With hybrid DFT (HSE06), we obtain for BaSnTe3 (C2/m) a calculated direct gap Eg^dir of 1.14 eV, a calculated band gap with SOC of 0.92 eV and a calculated direct gap Eg,dir with spin-orbit coupling included of 0.92 eV.
With r²SCAN+rVV10 and r²SCAN, we obtain for BaLaCuSe3 (Cmcm) an αe of 1.67, an electron polaron stabilization energy of 37 meV, an electron polaron effective mass of 0.87 m_0, a hole Fröhlich parameter αh of 1.88, a stabilisation energy of the hole polaron of 41 meV and a hole effective mass including the polaron correction of 1.1 m_0.
Calculations on v_{Ba} in orthorhombic BaSi6ON8 (Imm2) with DD-RSH-CAM yield an ε(-/2-) − Ev of 2.13 eV and an Ec − ε(-/2-) of 4.59 eV.
Calculations on cubic La6ScSe8 (Fm-3m) with r²SCAN+rVV10 yield a number of electrons in occupied 5d states per La atom of 2.0, a number of electrons in occupied 4f states per La atom of 0.2, an occupied La 4f band center relative to the Fermi level of -2.66 eV, a number of electrons in occupied 3d states per Sc atom of 1.7, an occupied Sc 3d band center relative to the Fermi level of -3.42 eV and a number of electrons in occupied 4p states per Se atom of 4.5.